According to HSE06, Ba3SiO5 (space group I4/mcm) has a magnetic moment of 0.00 μB per atom.

According to r2SCAN+rVV10, C12H28O4P2S4 (space group P-1) has an E_above_hull of 67 meV atom⁻¹, a cohesive energy of 4.15 eV per atom and a mass density of 1.41 g/cm3.

According to HSE06, In3Ga2As2Bi3 (space group R3m) has a calculated Eg of 0.00 eV.

According to r2SCAN with spin–orbit coupling, omeiite (OsAs2) (space group Pnnm) has a SOC-induced valence-band spin splitting of 0.00 meV, a valence-band spin-splitting constant of 0.00 eV Å, a spin-orbit-induced spin splitting in the conduction band of 0.00 meV and a CB spin-splitting coefficient α of 0.00 eV Å.

According to r2SCAN+rVV10, B1 magnesium telluride has a formation energy from the elements of -0.99 eV per atom. Measurements on MgTe (phase not stated) find a formation enthalpy of -50 kcal/mol, or -1.08 eV/atom (298 K).

According to r2SCAN+D3(BJ)-ATM, orthorhombic Cu3SbTe4(010) (space group Pmn21) (14.6 Å film) has a surface energy of 0.37 J/m2.

According to r2SCAN, trigonal calcium niobium gallium silicate (Ca3Ga3NbSi2O14) (space group P321) has a largest linear electro-optic coefficient of 0.83 pm/V, a maximum n³r of 4.92 pm/V and a maximum n³r/ε with ε along the applied field of 0.24 pm/V.

At the r2SCAN+rVV10 with HSE06 band edges level, R-3c Al2O3(11-23) on Pna21 CdP2(100) shows a valence band discontinuity ΔEv (positive if higher in Al2O3) of -3.03 eV and a conduction band discontinuity ΔEc (positive if higher in Al2O3) of 3.04 eV.

According to HSE06, a complex of tin substituting for germanium and a hydrogen interstitial defect in zinc-blende GeSi (an ordered alloy) (remark: Sn_Ge–H_i(+1) can rearrange into a lower defect; Sn_Ge(0) can rearrange into a lower defect) has a binding energy (Fermi energy at the valence band edge, isolated defects minus complex) of 0.02 eV.

At the r2SCAN+rVV10 level, rhombohedral tin triphosphide (SnP3) (space group R-3m) shows a calculated Eg of 0.00 eV.

At the HSE06 with spin–orbit coupling level, hole carriers in rhombohedral sodium zinc arsenide (NaZn4As3) (space group R-3m) shows a maximum S²σ/τ at room temperature for abs(S) ≥ 100 μV/K of 3.2 ×10¹⁰ W/(m K² s), a maximum S²σ/τ at 600 K for abs(S) ≥ 100 μV/K of 13 ×10¹⁰ W/(m K² s) and a maximum S²σ/τ at 900 K for abs(S) ≥ 100 μV/K of 25 ×10¹⁰ W/(m K² s).

According to r2SCAN, orthorhombic silver copper vanadium oxide (AgCuVO4) (space group Pnma) has an Ag-projected ⟨ωph⟩ of 91 cm-1, a Cu-projected ⟨ωph⟩ of 186 cm-1, a V-projected ⟨ωph⟩ of 392 cm-1 and an O-projected ⟨ωph⟩ of 415 cm-1.

According to r2SCAN, a (110) slab of tetragonal NiZn4 intermetallic (space group I4/m) (Zn termination above Zn and Ni) has a mean of the two principal surface stresses (tension positive) of 0.1 N/m.

At the r2SCAN level, monoclinic Pd6CuAg2 intermetallic (space group C2/m) shows a shortest Pd–Pd distance of 2.67 Å, a first-neighbor distance r(Pd–Cu) of 2.68 Å and a shortest Ag–Ag distance of 2.78 Å.

At the r2SCAN level, monoclinic V3PdAu2 intermetallic (space group C2/m) shows a formation energy from the elements of -0.11 eV per atom.

At the r2SCAN level, the (100) surface of Zr3Al2 (space group P42/mnm) (3.8 Å film) shows an average nearest-neighbour interatomic distance of 2.835 Å, a distance between the top and bottom atomic planes of the slab of 2.455 Å and a shortest nearest-neighbor distance of 2.781 Å.

According to r2SCAN, Ru5NiSi6 (space group C2/m) has an electronic DOS in a window of about ±0.4 eV centered on the Fermi energy of 0.416 states/eV per atom.

According to r2SCAN+rVV10, monoclinic Br4Cl2TaTl2 (space group C2/m) has an electron DOS effective mass of 5.4 mₑ, an effective density of states at the conduction band edge at room temperature of 3.1e+20 cm⁻³, a spacing of the two lowest conduction bands in the spin channel of the CBM of 0.04 eV, an effective hole mass of 4.0 mₑ, a hole density-of-states effective mass of 5.6 mₑ and a Nv at room temperature of 3.3e+20 cm⁻³.

At the r2SCAN and r2SCAN+rVV10 level, antifluorite dipotassium telluride shows a max. polar LO freq. of 144 cm-1.

According to r2SCAN, monoclinic SrCa5Ag6 intermetallic (space group P2/m) has a volume-normalized absorption cross section of a small nanosphere in water (400–700 nm) of 44 μm²/μm³ and a volume-normalized absorption cross section of a small nanosphere in water (700–1350 nm) of 9.2 μm²/μm³.

According to r2SCAN, orthorhombic gadolinium zirconium oxide (Gd2ZrO5) (space group Cmcm) has a single-crystal elastic constant C11 of 213 GPa, a single-crystal elastic constant C12 of 118 GPa, a single-crystal elastic constant C13 of 86.3 GPa, a single-crystal elastic constant C22 of 256 GPa, a single-crystal elastic constant C23 of 92.4 GPa and a single-crystal elastic constant C33 of 246 GPa.

At the r2SCAN level, orthorhombic uranium tungsten boride (UWB4) (space group Pbam) shows a single-crystal elastic constant C44 of 233 GPa, a single-crystal elastic constant C55 of 235 GPa and a single-crystal elastic constant C66 of 243 GPa.

At the r2SCAN+rVV10 with HSE06 band edges level, hexagonal WC(10-10) on tetragonal InGaSb2(001) [zincblende (100)] (remark: this method failed a lab check: a barrier's change between two metals on one substrate) shows a Schottky barrier to the conduction band of 0.199 eV and a Schottky barrier to the valence band of -0.0862 eV.

At the r2SCAN+rVV10 level, triclinic AsClF6Pd (space group P1) shows an occupation n_3p per Cl atom of 5.2, a centroid of the occupied Cl 3p PDOS (E_VBM = 0) of -2.34 eV, an occupation n_2p per F atom of 5.5 and a centroid of the occupied F 2p PDOS (E_VBM = 0) of -4.51 eV.